Simulation summary

- YSiBO5 (P31): r2SCAN heat capacity at 50 K and constant volume 13.6 J/(mol K), heat capacity at 100 K and constant volume 43.2 J/(mol K), heat capacity at 200 K and constant volume 88.8 J/(mol K), heat capacity at 298 K and constant volume 120.8 J/(mol K), heat capacity at 600 K and constant volume 168.8 J/(mol K), heat capacity at 1000 K and constant volume 187.2 J/(mol K)
- Hf2Mo (P4/mmm): PBEsol+DMFT γ 11.124 mJ/(mol K²)
- a-Se₀.₅₆Ge₀.₄₄: r2SCAN+rVV10 (remark: a learned potential made the glass) lattice vibrational entropy at 300 K 4.83 k_B per atom, ZPE 26.7 meV/atom
- orthorhombic SrLaCoO₄ (Cmcm): r2SCAN+U heat capacity at 50 K and constant volume 21.7 J/(mol K), heat capacity at 100 K and constant volume 64.4 J/(mol K), heat capacity at 200 K and constant volume 118.3 J/(mol K), heat capacity at 298 K and constant volume 142.8 J/(mol K), heat capacity at 600 K and constant volume 165.2 J/(mol K), heat capacity at 1000 K and constant volume 170.8 J/(mol K)
- monoclinic Hf₂ZrNi₂Pt₂As₄ (Pm): r2SCAN convex hull distance ΔE_hull 88 meV/atom, cohesive energy per atom 5.44 eV/atom, DOS at the Fermi level 0.22 per eV per atom, band-structure Sommerfeld coefficient γ_band 5.7 mJ/(mol K²), ρ 11.14 g/cm^3, SOC-corrected formation energy -0.836 eV/atom
- WMoPt2 (I4/mmm): PBEsol+DMFT γ 7.576 mJ/(mol K²)
- a-Se₀.₇As₀.₁₆Ge₀.₁₄: r2SCAN+rVV10 (remark: a learned potential made the glass) lattice vibrational entropy at 300 K 4.99 k_B per atom, ZPE 27.0 meV/atom
- tetragonal TiNi₁₁Be₈ (P4/mmm): r2SCAN, harmonic, at constant volume lattice specific heat at 298 K in the harmonic approximation (r2SCAN) 398 J/(mol K)
- BaPbSi2O6 (Cmcm): r2SCAN lattice vibrational entropy at 50 K 29 J/(mol K), lattice vibrational entropy at 100 K 77 J/(mol K), lattice vibrational entropy at 200 K 158 J/(mol K), lattice vibrational entropy at 298 K 222 J/(mol K), lattice vibrational entropy at 600 K 363 J/(mol K), lattice vibrational entropy at 1000 K 481 J/(mol K)
- hexagonal V₃Sb₂S₆ (P6₃/mcm): r2SCAN lattice vibrational entropy at 50 K 30 J/(mol K), lattice vibrational entropy at 100 K 87 J/(mol K), lattice vibrational entropy at 200 K 201 J/(mol K), lattice vibrational entropy at 298 K 290 J/(mol K), lattice vibrational entropy at 600 K 469 J/(mol K), lattice vibrational entropy at 1000 K 606 J/(mol K)
- tetragonal Ba₃Mn₂S₆ (I4/mmm): r2SCAN+rVV10 convex hull distance ΔE_hull 34 meV/atom, cohesive energy per atom 4.69 eV/atom, DOS at the Fermi level 0.31 per eV per atom, band-structure Sommerfeld coefficient γ_band 8.1 mJ/(mol K²), ρ 4.29 g/cm^3
- tetragonal Nb₂Co₅ZnB₂ (P4/mbm): r2SCAN convex hull distance ΔE_hull 54 meV/atom, cohesive energy per atom 5.33 eV/atom, DOS at the Fermi level 0.58 per eV per atom, band-structure Sommerfeld coefficient γ_band 13.7 mJ/(mol K²), ρ 8.60 g/cm^3